We ran PBE on a sheet of Ta2MoS5Se and found that its enthalpy of formation is -0.96 eV/atom.
When F8MgZn3 (Immm) is calculated with PBEsol, the enthalpy of formation is -2.62 eV/atom.
When L10 PdZn (P4/mmm) is calculated with r2SCAN, the enthalpy of formation is -0.60 eV/atom.
When L12 AuPd3 is calculated with PBE, the enthalpy of formation is -0.05 eV/atom.
We ran PBEsol on NiRuSi4 (P4/mmm) and found that its enthalpy of formation is -0.43 eV/atom.
When CuHf (Pm-3m) is calculated with PW91 (remark: doubtful: it includes the strain energy of another functional's geometry), the enthalpy of formation is -0.09 eV/atom.
When UNiGe (Pnma) is calculated with r2SCAN, the enthalpy of formation is -0.52 eV/atom.
We ran r2SCAN on NSbSm2 (P4/nmm) and found that its enthalpy of formation is -1.55 eV/atom.